DFT results

| compound | symmetry | theory | formation energy [eV/atom] | experimental value |
|---|---|---|---|---|
| Na$_2$ZnO$_2$ | C2/c | r2SCAN+U | -1.59 | Na2ZnO2 (phase not stated): formation enthalpy = -188 kcal/mol (298 K) |
| Mg$_6$RhCd$_2$ | P$\bar{6}$2m | GGA-PBEsol | -0.20 | - |
| UTc$_3$C | Pm$\bar{3}$m | GGA-PBEsol | -0.18 | - |
| Mn2Fe2Co3Ni | P4/mmm | GGA-PBE | -0.04 | - |